When orthorhombic K2MnSO4F3 (No. 60) is calculated with r2SCAN+U, the unit cell volume (44 atoms) is 659.6 Å³ and the volume per atom is 14.99 Å³.
We ran DFT (PBEsol) on wurtzite GaN (No. 186) and found that its unit cell volume (Z = 2) is 45.49 Å³.